Computed values

GGA-PBEsol predicts that NbPt3 (space group Pmmn) has a density of electronic states g(E) within roughly 0.4 eV on either side of the Fermi level of 0.599 states/eV per atom.
r²SCAN+rVV10 predicts that Fm-3m YSe(100) on Fm-3m NiO(100) has a minimum interfacial distance of 2.17 Å and a dipole-induced potential shift at the interface of -1.27 eV.
r²SCAN+rVV10 predicts that I4/mmm ZrH2(112) on P4/mbm YB4(001) has a separation work of 3.34 J/m2, a minimum interfacial distance of 2.18 Å and a contact potential difference Φ(ZrH2) − Φ(YB4) of -1.47 eV.
r²SCAN+rVV10 predicts that Pd2Te3 (space group Pmmn) has an in-plane electron effective mass of 0.53 m_0, a DOS effective mass m_d* of the conduction band of 0.75 m_0, a N_C (300 K) of 1.6e+19 cm⁻³, an energy offset of the second conduction band from the first of 0.00 eV, an effective mass of holes of 0.50 m_0 and an in-plane hole effective mass m*_h,∥ of 0.42 m_0.
r²SCAN gives KCu3Se2 (space group C2/m) (remark: has imaginary modes; without LO-TO splitting) an ω_max(Γ) of 221 1/cm.
r²SCAN and HSE06 gives CrAsS (space group P213) a maximum longitudinal piezoelectric modulus e of 0.14 C/m2, a maximum longitudinal piezoelectric strain constant of 1.2 pC/N, a largest shear piezoelectric strain coefficient of 2.1 pC/N, a magnitude of the hydrostatic piezoelectric strain constant of 0.0 pC/N, a max. longitudinal piezo voltage constant g of 10.2 mV m/N and a maximum thickness-mode electromechanical coupling coefficient k_t² of 0.1 %.
r²SCAN predicts that Y8C3Se4S (space group R-3m) has a formation energy per atom of -1.62 eV/atom.
r²SCAN with HSE06 band edges gives interstitial Li (Li_i) in lithium metagermanate (space group Cmc21) (remark: further charges may be stable) an unpaired electron count at charge +1 of 0.00 and an unpaired electron count at charge 0 of 1.
r²SCAN+rVV10 with HSE06 band edges predicts that F-43m SiGe(110) on Pbam Pb3O4(100) has a ΔE_v (SiGe relative to Pb3O4) of 1.19 eV and a ΔE_c (SiGe relative to Pb3O4) of 0.46 eV.
r²SCAN predicts that Sr5(BO3)3Cl (space group C2221) has a bulk-to-shear modulus ratio of 2.63, a longitudinal acoustic velocity of 5.43 km s⁻¹, a shear sound velocity of 2.72 km s⁻¹, an average speed of sound of 3.06 km s⁻¹, a Debye characteristic temperature of 372 K and a minimum phonon thermal conductivity of 1.0 W m⁻¹ K⁻¹.
r²SCAN predicts that BaZn(CN2)2 (space group Pbca) has an rms vibrational amplitude of Ba in the a direction at 298 K of 0.111 Å, a u_rms(Ba) along b at 298 K of 0.102 Å, a root-mean-square displacement of barium along the c axis at 298 K of 0.098 Å, an rms vibrational amplitude of Zn in the a direction at 298 K of 0.118 Å, a u_rms(Zn) along b at 298 K of 0.104 Å and a root-mean-square displacement of zinc along the c axis at 298 K of 0.103 Å.
r²SCAN predicts that CoIr3 (space group P63/mmc) has a saturation magnetic polarisation J_s of 0.73 T and a spin polarization at E_F of -14 %.